We ran PET-OMat-S+D3(BJ) (machine-learned potential) on orthorhombic GaAl2N3 (#71) and found that its volume of the unit cell is 103.7 Å³ and its number of atoms in the cell is 12.

When Ba3NbP3O (Pnma) is calculated with r2SCAN+rVV10, the volume of the unit cell is 960.6 Å³ and the number of atoms in the cell is 32.

When monoclinic ordered Hf0.2Ti0.8C (#12) is calculated with DFT (r2SCAN), the volume of the unit cell (20 atoms) is 212.7 Å³.

When CsPt2P2 (I4/mmm) is calculated with DFT (r2SCAN), the volume of the unit cell is 245.8 Å³ and the number of atoms in the cell is 10.

When rhombohedral Cr2Se3 is calculated with PET-OMat-S (machine-learned potential), the volume of the unit cell (hexagonal axes) is 619.1 Å³, the number of formula units Z is 6 and the volume per atom is 20.64 Å³.

We ran GAM on WSe3 (Im-3) and found that its volume of the unit cell is 761.0 Å³ and its number of formula units Z is 8.

We ran rVV10 on tetragonal V3Se2 (#139) and found that its volume of the unit cell (Z = 2) is 170.8 Å³ and its volume per atom is 17.08 Å³.

We ran DFT (r2SCAN) on orthorhombic BaMgZnAl2 (#44) and found that its volume of the unit cell is 245.3 Å³ and its number of atoms in the cell is 10.

We ran HSEsol on AgAlSnSe4 (I-4) and found that its volume of the unit cell (14 atoms) is 369.3 Å³ and its volume per atom is 26.38 Å³.

We ran DFT (r2SCAN) on hexagonal ScCrC2 (#194) and found that its volume of the unit cell (8 atoms) is 83.20 Å³.

When monoclinic W4Se5Te3 (#8) is calculated with PET-OMat-S+D3(BJ) (machine-learned potential), the volume of the unit cell is 523.8 Å³ and the number of formula units Z is 2.

When monoclinic Pb2O3 (#14) is calculated with MACE-MPA-0 (machine-learned potential), the volume of the unit cell (20 atoms) is 328.0 Å³.

We ran AM05 on CsCl-type TiRu and found that its volume of the unit cell (2 atoms) is 28.16 Å³.

When Pd2Co2Ni2Si2Ge (Pm) is calculated with SevenNet-0 (machine-learned potential), the volume of the unit cell (9 atoms) is 112.6 Å³.

We ran DFT (PBEsol) on orthorhombic Mg2Au2Ga (#71) and found that its volume of the unit cell (Z = 2) is 185.9 Å³.

We ran SevenNet-0 (machine-learned potential) on LiInF2 (P4/mmm) and found that its volume of the unit cell (Z = 1) is 73.32 Å³.

When monoclinic RhBi2 is calculated with DFT (r2SCAN), the volume of the unit cell (Z = 4) is 297.4 Å³.

When cubic FeIr (#221) is calculated with DFT (r2SCAN), the volume of the unit cell is 26.74 Å³ and the number of formula units Z is 1.

We ran PET-OMat-S (machine-learned potential) on tetragonal GeSe2 (#122) and found that its volume of the unit cell is 359.8 Å³ and its number of formula units Z is 4.

We ran r2SCAN+D4 on triclinic (SF2)(N3S3F3) (#1) and found that its volume of the unit cell (Z = 1) is 202.9 Å³.

We ran hybrid DFT (HSE06) on tetragonal Ac4Cu4O4Se3S (#107) and found that its volume of the unit cell (Z = 2) is 613.3 Å³.

We ran r2SCAN+rVV10 on tetragonal LuAg2 (#139) and found that its volume of the unit cell is 118.2 Å³ and its number of atoms in the cell is 6.

We ran DFT (PBE) on cubic KTe2O6 (#227) and found that its volume of the unit cell is 1159 Å³ and its number of atoms in the cell is 72.

We ran DFT (r2SCAN) on orthorhombic Ba2CuAg (#26) and found that its volume of the unit cell is 273.1 Å³, its number of formula units Z is 2 and its volume per atom is 34.14 Å³.